Calculated properties

| formula | symmetry | method | energy of formation [eV/atom] |
|---|---|---|---|
| InHg₂LiS₄ | No. 82 | DFT (r2SCAN) | -0.67 |